DFT results

compound & symmetry & system & functional & result \\
\hline
Dy3Rh3Ga8 & Immm & - & r2SCAN & volume 17.7 Å³ per atom \\
sulvanite copper niobium sulfide & P-43m & point defect Mg_Cu, at the defect's most favorable μ limit & r²SCAN with HSE06 band edges & formation energy with Fermi level at valence band top (charge +1) 0.33 eV; formation energy with Fermi level at valence band top (charge -1) 5.17 eV \\